Calculations on Cs2AuAs (P3121, no. 152) with r2SCAN meta-GGA yield a unit cell volume (12 atoms) of 480.4 Å³ and a volume per atom of 40.03 Å³.
Calculations on C18H16Cl2 (P-1, no. 2) with r2SCAN+rVV10 yield a cell volume V (Z = 1) of 348.1 Å³.
With MACE-MPA-0+D3(BJ) (machine-learned potential), we obtain for BiSbTe2Br2 (Pm, no. 6) a unit cell volume of 207.7 Å³ and a number of atoms in the cell of 6.
Calculations on CdVO3 (Cmcm, no. 63) with HSE06 hybrid DFT yield a unit cell volume of 322.3 Å³ and a number of formula units Z of 4.